formula & space group & case & method & computed VBM–CBM gap [eV] & experiment \\
\hline
zinc-blende InP & F-43m & +2.4% shear strain between [110] and [001] & DFT-r2SCAN & 0.94 & unstrained InP (sphalerite, F-43m): band gap 1.35 eV (at Γ) \\
Cl₂Fe₃MnSiTe₂ & P3m1, #156 & - & DFT-r2SCAN & 0.00 & - \\
BaAg2Pa2S7 & I4/mmm & - & DFT-HSE06 & 0.94 & - \\
BK₃P₂ & C2/c, #15 & - & r2SCAN+rVV10 & 1.98 & - \\
AlN₂Sc & P4/mmm, #123 & +3.6% biaxial strain in the (001) plane, other dimensions held & WC & 0.73 & - \\
O₂TeV & C2/m, #12 & - & DFT-HSE06 & 0.00 & - \\
Gd4Zr3O12 & P-1 & - & DFT-HSE06 & 5.64 & - \\
Co6O7(OH)5 & P21/m & - & r2SCAN+U & 0.77 & - \\
Al₂N₅Sc₂Y & C2/m, #12 & +1% biaxial strain in the (001) plane, other dimensions held & DFT-HSE06 & 1.89 & - \\
C₃N₆Sc₂ & R-3c, #167 & at 5 GPa & M06-HF & 10.49 & - \\
O₉SnSr₃Ti₂ & P-3m1, #164 & - & DFT-HSE06 & 4.19 & - \\
CdGaGeInN₄ & Pc, #7 & - & r2SCANh & 1.79 & - \\
K2Sr6CrTi4Os3O24 & R-3m & - & r2SCAN+U & 0.29 & - \\
AgBa₂LiP₂ & P-6m2, #187 & - & SOGGA11 & 0.43 & - \\
CaCu₄Y₃ & R-3m, #166 & - & DFT-r2SCAN & 0.00 & - \\
C₄SiTi₂V & P3m1, #156 & on the lattice of WTi2SiC4 & DFT-HSE06 & 0.00 & - \\